First-principles data

PBE gives tetragonal Ag$_{4}$SiO$_{4}$ (space group P4$_{2}$/n) a magnetic moment of 0.00 Bohr magnetons per atom.
optB86b-vdW predicts that 3R-WSe$_{2}$ has a density of 9.16 g/cc and a decomposition energy (negative if stable) of -551 meV per atom. As measured, WSe2 (P63/mmc) has a density of 9.2 g/cm³.
r²SCAN predicts that AlB2-type HfB$_{2}$ has a density of electronic states g(E) within roughly 0.2 eV on either side of the Fermi level of 0.095 states/eV per atom.
PBE gives hexagonal ZnIn$_{2}$S$_{4}$ (space group P6$_{3}$mc) a magnetic moment of 0.00 Bohr magnetons per atom.